tetragonal LaNiSn2Ge (No. 107) / HSE06 / unit cell volume (10 atoms): 220.1 Å³
chalcopyrite ZnGeAs2 / r2SCAN+rVV10 / cell volume: 356.2 Å³ / number of formula units Z: 4 / volume per atom: 22.26 Å³
orthorhombic Ti2WRu3 (No. 65) / PBE / cell volume: 177.4 Å³ / number of atoms in the cell: 12
Ba4TiAs4 (P-43n) / r2SCAN+rVV10 / unit cell volume (72 atoms): 2436 Å³
Li2BaP2 (I4/mmm) / PBEsol / volume of the unit cell (Z = 2): 193.1 Å³ / volume per atom: 19.31 Å³
HoAgS2 (I41/amd) / MACE-MPA-0 (machine-learned potential) / volume of the unit cell (16 atoms): 353.4 Å³
BaSiGe (Amm2) / PET-OMAD-S (machine-learned potential) / cell volume: 156.4 Å³ / number of atoms in the cell: 6
triclinic CoHfF6 (No. 2) / r2SCAN+U / unit cell volume: 361.2 Å³ / number of formula units Z: 3
rhombohedral Ti4Ir3 (No. 148) / r²SCAN / volume of the conventional unit cell (hexagonal axes, 42 atoms): 625.1 Å³
B1 CdTe / PBE / unit cell volume: 229.7 Å³ / number of formula units Z: 4 / volume per atom: 28.71 Å³
monoclinic Ba3AgTeO6F (No. 11) / r²SCAN / unit cell volume: 399.4 Å³ / number of formula units Z: 2 / volume per atom: 16.64 Å³
orthorhombic InAsSe (No. 62) / HSE06 / conventional cell volume (12 atoms): 357.2 Å³